Calculated properties

When KCoScF6 (No. 149) is calculated with r2SCAN+U, the local magnetic moment on Co is 2.65 Bohr magnetons.

We ran r2SCAN+U on Mn3OF5 (No. 2) and found that its local magnetic moment on O is -0.07 Bohr magnetons.

When Na2TlPuBr6 (R3) is calculated with r2SCAN+rVV10, the local magnetic moment on Pu is 4.81 Bohr magnetons.

We ran r2SCAN+U on BaCo2F6 (No. 162) and found that its local magnetic moment on Co is 2.65 Bohr magnetons and its local magnetic moment on F is 0.05 Bohr magnetons.

When CoMn2Se4 (No. 12) is calculated with r²SCAN, the local magnetic moment on Co is 1.30 Bohr magnetons and the local magnetic moment on Mn is 3.91 Bohr magnetons.

We ran r²SCAN on Ti2FeRh (P4/mmm) and found that its local magnetic moment on Ti is -0.47 Bohr magnetons, its local magnetic moment on Fe is 1.88 Bohr magnetons and its local magnetic moment on Rh is 0.24 Bohr magnetons.

When RbCuUSe4 (P21/m) is calculated with r2SCAN+rVV10, the local magnetic moment on Cu is -0.04 Bohr magnetons and the local magnetic moment on U is 1.68 Bohr magnetons.

When YMnCo (No. 74) is calculated with r²SCAN, the local magnetic moment on Y is -0.40 Bohr magnetons, the local magnetic moment on Mn is 3.35 Bohr magnetons and the local magnetic moment on Co is 1.58 Bohr magnetons.

When ZnCr4Se8 (F-43m) is calculated with r²SCAN, the local magnetic moment on Cr is 2.79 Bohr magnetons.

When K2U2TiSe6 (No. 12) is calculated with r2SCAN+rVV10, the local magnetic moment on U is 2.27 Bohr magnetons and the local magnetic moment on Ti is 1.04 Bohr magnetons.

We ran r2SCAN+U on RbLiCu2(SO4)2(OH)·H2O (No. 8) and found that its local magnetic moment on Cu is 0.38 Bohr magnetons.

When Eu2Co(BO3)2 (No. 12) is calculated with r2SCAN+U, the local magnetic moment on Eu is 6.65 Bohr magnetons and the local magnetic moment on Co is -2.38 Bohr magnetons.

When Ca3Fe2O7 (Cmc21) is calculated with r2SCAN+U, the local magnetic moment on Fe is 3.45 Bohr magnetons.